{"formula": "Pb7Hg3S10", "sg": "C2/m, monoclinic", "xc": "r²SCAN+rVV10", "cell volume [Å³]": 1030, "number of formula units Z": 2}